Calculated properties

r2SCAN run on β-CdP2, 300 K finished: 100 × F_cubic/F_harmonic at classical thermal displacements = 18, 4ph percentage of the scattering rate of heat-carrying modes = 8, percent of lattice heat conduction due to interband phonon tunneling = 1
r2SCAN+U run on BaCrP2O7 (P-1, No. 2), 300 K finished: 100 × F_cubic/F_harmonic at classical thermal displacements = 13, 4ph percentage of the scattering rate of heat-carrying modes = 17, percent of lattice heat conduction due to interband phonon tunneling = 13